{"formula": "Ge6Si5C", "sg": "Pm", "case": "Al substituting for Si (site 2 of 5), 1 in 10", "xc": "r2SCAN", "near-Fermi-level density of states (DOS, window half-width ≈ 0.4 eV) [states/eV per atom]": 0.140}